[SevenNet-l3i5 (machine-learned potential)] GaAl3P2As2 (Pmm2): unit cell volume = 176.4 Å³, number of formula units Z = 1
[r²SCAN] Ge16 Hf15 Nb1 (Cm): unit cell volume = 1155 Å³, number of formula units Z = 2
[r2SCAN+rVV10] Cs1 Na1 S3 Zr1 (Cmcm): unit cell volume (24 atoms) = 682.8 Å³
[HSE06] Ag2 Cu1 Sn1 (P4/mmm): unit cell volume = 71.08 Å³, number of atoms in the cell = 4, volume per atom = 17.77 Å³
[LDA] Li3 O1 P1 Se3 (Cm): unit cell volume (16 atoms) = 293.3 Å³
[r²SCAN] La2 O6 Ti1 Y1 (P2_1/c): unit cell volume = 277.0 Å³, number of formula units Z = 2, volume per atom = 13.85 Å³
[PET-OMat-S (machine-learned potential)] CuCd2Zn3O6 (R3): unit cell volume (hexagonal axes, 36 atoms) = 493.0 Å³, volume per atom = 13.70 Å³
[r²SCAN] Y3Zn4Si4 (Immm): unit cell volume (22 atoms) = 396.2 Å³